{"compound": "tin hafnium oxide SnHf4O9", "space_group": "C2, No. 5", "method": "DFT-PBEsol", "unit-cell volume [Å³]": 441.3, "number of atoms in the cell": 28}
{"compound": "magnesium manganese iridium oxide Mg2MnIrO6", "space_group": "R3, No. 146", "method": "r2SCAN+U", "volume of the unit cell (hexagonal axes, 30 atoms) [Å³]": 303.0}
{"compound": "diamond cubic Si", "space_group": "Fd-3m", "method": "WC", "unit cell volume (8 atoms) [Å³]": 160.8}
{"compound": "HfTiRu2", "space_group": "P4/mmm", "method": "DFT (r2SCAN)", "unit cell volume [Å³]": 62.60, "number of formula units Z": 1, "volume per atom [Å³]": 15.65}
{"compound": "CsMgTlCl6", "space_group": "P312", "method": "PET-MAD-S 1.6+D3(BJ) (machine-learned potential)", "unit cell volume (9 atoms) [Å³]": 292.5}
{"compound": "lead magnesium tin sulfide PbMgSnS3", "space_group": "Imm2, No. 44", "method": "MACE-MPA-0 (machine-learned potential)", "volume of the conventional unit cell (12 atoms) [Å³]": 283.2}
{"compound": "Ti-Ta-Re-Pd compound Ti3Ta2Re4Pd", "space_group": "P4/mmm, No. 123", "method": "DFT (r2SCAN)", "conventional cell volume (20 atoms) [Å³]": 311.4, "volume per atom [Å³]": 15.57}
{"compound": "SrMgSnBr6", "space_group": "P42nm", "method": "r2SCAN+rVV10", "volume of the conventional unit cell (18 atoms) [Å³]": 598.3}
{"compound": "alpha-chromium", "method": "DFT-PBE", "remark": "doubtful", "volume of the conventional unit cell [Å³]": 23.05, "number of atoms in the cell": 2}
{"compound": "Pr5Mn19B2C4", "space_group": "P6/mmm, No. 191", "method": "DFT-PBE", "volume of the unit cell (Z = 1) [Å³]": 394.5}
{"compound": "cadmium zinc sulfide CdZn5S6", "space_group": "R3m, No. 160", "method": "Stillinger-Weber (force field)", "cell volume V (hexagonal axes, 36 atoms) [Å³]": 740.4}
{"compound": "TaRuSi", "space_group": "P21/m", "method": "DFT (r2SCAN)", "unit cell volume [Å³]": 262.8, "number of formula units Z": 6, "volume per atom [Å³]": 14.60}
{"compound": "Sr-Pd-Bi compound Sr3Pd8Bi", "space_group": "R3m, No. 160", "method": "DFT (r2SCAN)", "unit cell volume (hexagonal axes) [Å³]": 720.7, "number of formula units Z": 3}
{"compound": "bismuth niobium oxide Bi12NbO20", "space_group": "I23, No. 197", "method": "DFT (r2SCAN)", "unit cell volume (Z = 2) [Å³]": 1097}
{"compound": "Ba3WO6 (tribarium tungstate)", "space_group": "C2/m, No. 12", "method": "PET-OMat-S (machine-learned potential)", "cell volume [Å³]": 354.6, "number of formula units Z": 2}
{"compound": "Sr3O2(SO4)", "space_group": "P-1, No. 2", "method": "DFT (r2SCAN)", "volume of the unit cell [Å³]": 310.2, "number of atoms in the cell": 20, "volume per atom [Å³]": 15.51}
{"compound": "IrAsSe", "space_group": "P2_13, No. 198", "method": "DFT (r2SCAN)", "unit-cell volume (12 atoms) [Å³]": 213.0, "volume per atom [Å³]": 17.75}
{"compound": "iron beryllium silicide Fe7Be5Si7", "space_group": "I4mm, No. 107", "method": "DFT (r2SCAN)", "unit-cell volume (38 atoms) [Å³]": 366.7}
{"compound": "ReTe2 (rhenium ditelluride)", "space_group": "P-1, No. 2", "method": "rVV10", "unit cell volume [Å³]": 321.9, "number of atoms in the cell": 12, "volume per atom [Å³]": 26.82}
{"compound": "NiSi2", "space_group": "Fm-3m", "method": "DFT (r2SCAN)", "volume of the unit cell (Z = 4) [Å³]": 156.1}
{"compound": "zinc cobalt oxide ZnCo3O4", "space_group": "I-42m, No. 121", "method": "r2SCAN+U", "unit cell volume (16 atoms) [Å³]": 190.1}
{"compound": "Sn4SSeTe2", "space_group": "C2/m, No. 12", "method": "PET-OMat-S (machine-learned potential)", "unit cell volume [Å³]": 471.3, "number of atoms in the cell": 16, "volume per atom [Å³]": 29.46}
{"compound": "CuGeAsTe", "space_group": "R3m, No. 160", "method": "TM", "unit cell volume (hexagonal axes) [Å³]": 287.4, "number of atoms in the cell": 12, "volume per atom [Å³]": 23.95}
{"compound": "MnSnO(PO4)", "space_group": "P-1, No. 2", "method": "r2SCAN+U", "unit cell volume (Z = 2) [Å³]": 187.0}